* La4 Ru1 S1 Se2 (space group P2/m): r2SCAN+rVV10 density of states at the Fermi energy 0.71 per eV per atom
* Al3 Ge2 Mn1 Zr3 (space group P-62m): r2SCAN density of states at the Fermi energy 0.40 per eV per atom
* Ni1 O6 Pb1 Tl2 (space group C2): r2SCAN+U density of states at the Fermi energy 0.036 per eV per atom
* In4 La1 Mn1 (space group Pmma): r2SCAN density of states at the Fermi energy 0.33 per eV per atom
* Ni1 Sb2 Tb1 (space group P4/nmm): r2SCAN density of states at the Fermi energy 0.55 per eV per atom
* Sc4ZrCo5 (space group P4/mmm): r2SCAN density of states at the Fermi energy 0.36 per eV per atom
* Eu4 Lu1 S12 Sn3 (space group Pmc21): r2SCAN density of states at the Fermi energy 0.81 per eV per atom
* Ge1 Sr1 Zn1 (space group P63/mmc): r2SCAN density of states at the Fermi energy 0.14 per eV per atom
* Pt5 Rh1 V2 (space group Pbam): r2SCAN density of states at the Fermi energy 0.92 per eV per atom
* La2Mn2Co15 (space group R-3m): r2SCAN density of states at the Fermi energy 0.59 per eV per atom
* Ga2Al3O8 (space group C2/m): r2SCAN density of states at the Fermi energy 0.25 per eV per atom
* SrZnIn (space group Pnma): r2SCAN density of states at the Fermi energy 0.56 per eV per atom